First-principles data

Formula  Space group  System  Method  Remark  Result
monoclinic Ba2PrRuO6  C2/m, #12  -  r²SCAN  without LO-TO splitting  top optical phonon 755 cm-1
Cd2MnI5Cl  Cm  +1.5% uniaxial strain along [100]  HSE06  -  calculated band gap 3.0 eV